Computed values

crystal, space group, system, theory, result
SnGe, P-3m1, at 4 GPa, HSE06, lowest zone-center optical phonon frequency (negative if imaginary) 31.69 cm^-1
monoclinic Cu3MnSe2S2, "C2, monoclinic", -, r2SCAN, maximum phonon wavenumber 345 cm^-1; arithmetic mean of the phonon frequencies 171 cm^-1; θD (from mean phonon frequency) 328 K; largest gap in the phonon spectrum 36 cm^-1; zero-point vibrational energy 31.8 meV/atom; isochoric specific heat capacity (298 K) 0.398 kJ/(kg K)
Ta2Mo5, R-3m, (21-37) surface, r2SCAN, surface energy σ 3.22 J m-2
cubic BaO(100)/tetragonal ZnSnP2(100) stack, -, -, r2SCAN+rVV10 with HSE06 band edges, VBO (BaO relative to ZnSnP2) -2.03 eV; CBO (BaO relative to ZnSnP2) -0.518 eV